crystal; space group; method; remark; magnetic moment per formula unit [μB]
Fe3Ni; P4/mmm; r²SCAN; -; 9.29
Ca2As2O7; P2_1/m; r²SCAN; -; 0.00
B20-type MnGe; -; HSE; other calculations of this phase find no net moment; 2.69
CsNi2Ge2; I4/mmm; r²SCAN; -; 0.00
tetragonal perovskite SrRuO3; I4/mcm; GGA-PBEsol; -; 1.62
LuO(OH); Pmn2_1; r²SCAN; -; 0.00
CuCo3O4; I4/mcm; r2SCAN+U; -; 0.00
Ca12Ni6In; Im-3; r²SCAN; -; 2.46
Bi8Ir7SbO32; P1; r2SCANh; the magnetic order is undecided; 2.00
ErPdIn; P-62m; r²SCAN; 4f moments left out; 0.00
YNi12; I4/mmm; r²SCAN; -; 7.06
TlAuO2; R-3m; GGA-PBEsol; -; 0.00